Simulation summary

| compound | space group | theory | result |
|---|---|---|---|
| IrPd₂Sb₂Te | Pnma | r2SCAN | unit-cell volume (Z = 4) 496.6 Å³ |
| gold (Au) | - | MS0 | unit-cell volume 67.12 Å³; number of atoms in the cell 4 |
| Ba2ZnWO6 | Fm-3m | r2SCAN | unit-cell volume 536.8 Å³; number of atoms in the cell 40 |
| HfTiRu₂O₈ | P2/m | r2SCAN | unit-cell volume 132.6 Å³; number of formula units Z 1; volume per atom 11.05 Å³ |
| Mn₃Co₈Si₅ | Pm3̄m | r2SCAN | unit-cell volume (16 atoms) 173.0 Å³ |
| C₇H₆BrN₃O₄S₂ | P1 | r2SCAN+D3(BJ) | unit-cell volume (Z = 1) 261.2 Å³ |
| TiTaIn₂ | P4/mmm | r2SCAN | unit-cell volume 76.60 Å³; number of formula units Z 1 |
| Ti2MnSe3S3 | Cm | rVV10 | unit-cell volume 371.0 Å³; number of formula units Z 2 |